Computed values

Q: What does r²SCAN+rVV10 give for Pmc21 ScAlN2(100) [wurtzite (11-20)] on I-42d ZnSnSb2(110)?
A: The separation work is 1.03 J/m2, the minimum distance across the interface d_min is 1.96 Å and the interfacial dipole shift is -2.27 eV.

Task: estimate the EAM (force field) result for rhombohedral Pt2AgCu4(11-20) [No. 160] (5.4 Å thick layer).
Answer: surface energy per unit area 2.0 J/m2

Task: estimate the r²SCAN+rVV10 result for amorphous Te67Ge26Se7 (remark: a learned potential made the glass).
Answer: electronic dielectric constant 17.1 and static dielectric constant 28.5

Q: What does r²SCAN shifted to the HSE06 gap give for trigonal Ge2PoO6 [No. 162]?
A: The refractive index in the long-wavelength limit is 2.21, the electronic dielectric constant is 4.90, the RI at 589 nm is 2.29, the birefringence Δn at long wavelengths is 0.023, the birefringence Δn at 589 nm is 0.026 and the V-number is 22.

Task: estimate the PET-OMAD-S (machine-learned potential) result for rhombohedral In3Al2As2Sb3 [No. 160] (remark: without LO-TO splitting).
Answer: top zone-centre optical mode 316 cm^-1

Task: estimate the r²SCAN+rVV10 shifted to the HSE06 gap result for Cs2OsCl5F [I4mm].
Answer: refractive index in the long-wavelength limit 1.80, electronic dielectric constant 3.24, RI at 589 nm 1.85, birefringence Δn at long wavelengths 0.027, birefringence Δn at 589 nm 0.021 and direct optical absorption onset E_onset at 1 μm⁻¹ 3.00 eV

Task: estimate the r²SCAN+SOC result for C12H11BrN2O2 [P-1].
Answer: bandgap (r2SCAN, SOC included) 2.70 eV

Task: estimate the PBEsol+U result for rhombohedral Sc3VO6 [No. 148].
Answer: low-frequency dielectric constant 15